Simulation summary

When Sn3Se5 (Pm, #6) is calculated with r2SCAN+rVV10, the total magnetic moment per formula unit is 0.00 μB.
We ran DFT (PBEsol) on Y2HfN2 (R-3m) and found that its total magnetic moment per formula unit is 0.00 μB.
When MgVF6 (C2, #5) is calculated with r2SCAN+U, the total magnetic moment per formula unit is 1.00 μB.
We ran DFT (PBEsol) on Sc2BeHg (Fm-3m) and found that its total magnetic moment per formula unit is 0.00 μB.
When Ti2V2Pt4Al7 (I4/mmm, #139) is calculated with DFT (PBE) (remark: another spin order may be lower), the total magnetic moment per formula unit is 2.67 μB.
We ran DFT-LDA on SrCo2P2 (I4/mmm, #139) and found that its total magnetic moment per formula unit is 0.00 μB.
We ran r2SCAN meta-GGA on FeV2S4 (C2/m, #12) and found that its total magnetic moment per formula unit is 0.00 μB.
When MoMnIrSi (F-43m) is calculated with vdW-DF (remark: doubtful), the total magnetic moment per formula unit is 2.13 μB.
We ran r2SCAN meta-GGA on RbTiCl3 (P63/mmc, #194) and found that its total magnetic moment per formula unit is 0.00 μB.
We ran SOGGA on RuTiTaO6 (P42nm, #102) (remark: another spin order may be lower) and found that its total magnetic moment per formula unit is 1.00 μB.
We ran r2SCAN+U on FeSc2TiO5N (P-6m2, #187) and found that its total magnetic moment per formula unit is 0.00 μB.
We ran r2SCAN meta-GGA on UIr2Si2 (I4/mmm, #139) and found that its total magnetic moment per formula unit is 0.00 μB.
We ran optB86b-vdW on Pd2HfGa (Fm-3m) and found that its total magnetic moment per formula unit is 0.00 μB.
We ran r2SCAN meta-GGA on Co2Cr3O8 (P63mc, #186) (remark: another spin order may be lower) and found that its total magnetic moment per formula unit is 4.00 μB.
When LaCuTeSe (P21/c, #14) is calculated with r2SCAN+rVV10, the total magnetic moment per formula unit is 0.00 μB.
We ran HSE06 hybrid DFT on Hf2ZrVN4 (Pmmm) (remark: another spin order may be lower) and found that its total magnetic moment per formula unit is 2.04 μB.